First-principles data

At the r²SCAN+rVV10 level, orthorhombic Sn2SiO6 in P2_12_12, #18 shows a cell volume of 375.5 Å³, a number of formula units Z of 4 and a volume per atom of 10.43 Å³.

According to PBEsol, rhombohedral InGaPAs in R3m, #160 has a volume of the conventional unit cell (hexagonal axes, 12 atoms) of 288.2 Å³ and a volume per atom of 24.02 Å³.

At the LDA level, monoclinic In2Al2NAs3 in Cm, #8 shows a cell volume (16 atoms) of 336.6 Å³ and a volume per atom of 21.04 Å³.

According to r²SCAN+rVV10, rhombohedral KTl2BiCl6 in R3, #146 has a volume of the conventional unit cell (hexagonal axes) of 964.8 Å³, a number of formula units Z of 3 and a volume per atom of 32.16 Å³.

At the PET-OMAD-S (machine-learned potential) level, monoclinic hafnia shows a unit cell volume (12 atoms) of 135.9 Å³.

According to PBEsol, rhombohedral In2MoWN6 in R3, #146 has a unit cell volume (hexagonal axes, 30 atoms) of 361.2 Å³ and a volume per atom of 12.04 Å³.

According to PBEsol, monoclinic Sn4Zr4CN in C2/m, #12 has a unit cell volume of 378.9 Å³, a number of atoms in the cell of 20 and a volume per atom of 18.94 Å³.

At the PBEsol level, Ba4Mg4Al3Ga in I4mm shows a cell volume of 737.1 Å³, a number of formula units Z of 2 and a volume per atom of 30.71 Å³.

At the r2SCAN level, cubic TlBa2NbO6 in Fm-3m, #225 shows a unit cell volume (40 atoms) of 599.6 Å³ and a volume per atom of 14.99 Å³.

At the HSE06 level, BaSrAu2 in P4/mmm shows a cell volume of 121.2 Å³ and a number of formula units Z of 1.

At the PBEsol level, hexagonal LiIO3 (lithium iodate) in P6_3, #173 shows a unit-cell volume (Z = 2) of 129.0 Å³ and a volume per atom of 12.90 Å³.

At the BEEF-vdW level, ScSI in Pmmn shows a unit-cell volume of 193.7 Å³, a number of atoms in the cell of 6 and a volume per atom of 32.29 Å³.

At the r2SCAN level, orthorhombic CsNaCaI3Br in Pnma, #62 shows a cell volume V (28 atoms) of 1138 Å³.

According to r2SCAN, trigonal HfTa4NbC6 in P3m1, #156 has a unit cell volume of 136.6 Å³ and a number of formula units Z of 1.

At the r2SCAN level, Ba3Ir4Ga4 in I-43m shows a conventional cell volume of 491.7 Å³ and a number of atoms in the cell of 22.

At the LAK level, orthorhombic KYZr2O6 in Amm2, #38 shows a unit cell volume (20 atoms) of 288.7 Å³.

According to PBE, orthorhombic PrCo6Ge6 in Cmcm, #63 has a volume of the unit cell (Z = 4) of 726.4 Å³ and a volume per atom of 13.97 Å³.

At the r²SCAN+rVV10 level, wurtzite lithium bromide shows a unit cell volume of 97.96 Å³, a number of formula units Z of 2 and a volume per atom of 24.49 Å³.

At the PBEsol level, orthorhombic MoW2C in Cmcm, #63 shows a volume of the unit cell of 204.1 Å³ and a number of formula units Z of 4.

At the PBEsol level, cubic LiLa3Se4 in Pm-3m, #221 shows a cell volume V of 212.6 Å³ and a number of atoms in the cell of 8.

According to r2SCAN, tetragonal Mn2Pt3Cu in P4/mmm, #123 has a cell volume (6 atoms) of 85.82 Å³ and a volume per atom of 14.30 Å³.

According to r2SCAN, orthorhombic CsCu2PS4 in Pmn2_1, #31 has a unit-cell volume (Z = 2) of 400.0 Å³.

According to PBE, orthorhombic Ba2AuBi4 in Amm2, #38 has a unit-cell volume (Z = 2) of 492.1 Å³.

According to HSE06, tetragonal Zr2Al in I4/mcm, #140 has a unit cell volume of 251.7 Å³ and a number of atoms in the cell of 12.

At the r2SCAN level, orthorhombic Hf2ZrNiPt2Al3 in Amm2, #38 shows a unit-cell volume (Z = 2) of 303.8 Å³ and a volume per atom of 16.88 Å³.

At the r2SCAN level, LaAl3 in Pm-3m shows a unit cell volume (4 atoms) of 87.52 Å³ and a volume per atom of 21.88 Å³.

According to MACE-MPA-0+D3(BJ) (machine-learned potential), rhombohedral LiLaTe2 in R-3m, #166 has a unit cell volume (hexagonal axes) of 359.2 Å³ and a number of atoms in the cell of 12.

According to PBEsol, trigonal In2Al4N5As in P3m1, #156 has a cell volume of 164.5 Å³ and a number of formula units Z of 1.

At the PBEsol level, V2Se3 in R-3c (remark: not the ground state; doubtful) shows a unit cell volume (hexagonal axes, 30 atoms) of 527.9 Å³ and a volume per atom of 17.60 Å³.

According to r²SCAN+D3(BJ)-ATM, HfSSe in P3m1 has a volume of the conventional unit cell of 71.98 Å³, a number of atoms in the cell of 3 and a volume per atom of 23.99 Å³.

At the PBEsol level, monoclinic Na2LiCa6N3Se3 in C2/m, #12 (remark: doubtful: it relaxed to a cell whose proportions differ from the given one's by over 8%) shows a cell volume V (Z = 2) of 584.6 Å³.

At the r2SCAN level, hexagonal AgZnN in P6_3/mmc, #194 shows a cell volume V (Z = 2) of 81.06 Å³ and a volume per atom of 13.51 Å³.